Formula & Symmetry & System & Theory & Remark & Result \\
\hline
half-Heusler TaFeSb & - & at T = 600 K & DFT (r2SCAN) & - & phonon frequency at 50% of cumulative κ$_{lat}$ (grain size 100 nm) 106 cm^-1; phonon frequency at 90% of cumulative κ$_{lat}$ (grain size 100 nm) 180 cm^-1 \\
antifluorite Mg$_2$Pb & - & conduction electrons & r2SCAN + spin-orbit coupling & The undoped crystal's own electrons and holes change the coefficient by 10 μV/K or more up to 10²⁰ per cm³ at 300 K, up to 10²⁰ at 600 K and up to 10²⁰ at 900 K, and the second set's often at heavier doping and lower temperature too. Those values hang on the overlap, and on giving electrons and holes the same relaxation time. r2SCAN can close a real gap. HSE06 gives these bands no gap & highest power factor normalised by the relaxation time at 600 K with a Seebeck coefficient of magnitude no less than 100 microvolts per K 63 ×10¹⁰ W/(m K² s) \\
monoclinic CsGa$_2$H$_3$P$_2$O$_{10}$ & P2$_1$/c & - & DFT (r2SCAN) & - & energy above the hull (EAH) 0.0 meV atom⁻¹; E$_{coh}$ per atom 4.75 eV/atom; mass density 3.80 g/cm3 \\
Ca2In2O5 & Ima2 & - & DFT (r2SCAN) & - & high-frequency dielectric constant ε$_∞$ 3.91; ionic dielectric constant 9.30; refractive index 1.98; optical birefringence 0.021; sub-gap reflectivity R 0.108; electronic dipole polarizability 15.0 Å³ per formula unit \\
monoclinic NiAu$_2$F$_8$ & P2$_1$/c & - & r2SCAN+U & - & elastic constant C$_{46}$ 1.1 GPa \\
MgZrN2 & R-3m & at 15 GPa & DFT (r2SCAN) & without LO-TO splitting & ω$_{max}$(Γ) 689 cm^-1 \\
BaPt2S3 & P41212 & interstitial H, in the growth that favours it most & r2SCAN with HSE06 band edges & - & E$_{form}$ (E$_F$ at midgap) 1.58 eV \\
orthorhombic SrLa$_4$Al$_4$TiO$_{15}$ & Cmmm & - & r2SCAN + spin-orbit coupling & - & spin splitting ΔE$_{VB}$ 0.00 meV; linear spin-splitting coefficient for holes 0.00 eV Å; conduction-band spin splitting 0.00 meV; conduction-band spin-splitting coefficient α 0.00 eV Å \\